Simulation summary

NiNa2O2 (space group P-3m1) / PBEsol / unit-cell volume: 67.94 Å³ / number of atoms in the cell: 5 / volume per atom: 13.59 Å³
CuZr2N (space group P63/mmc) / r2SCAN / conventional cell volume: 124.1 Å³ / number of formula units Z: 2 / volume per atom: 15.51 Å³
Ba2ZnB2O6 (space group R-3m) / r2SCAN / unit cell volume (hexagonal axes): 412.5 Å³ / number of formula units Z: 3
CoRuV2Si2 (space group Pmn21) / PBE / unit cell volume (12 atoms): 155.3 Å³ / volume per atom: 12.94 Å³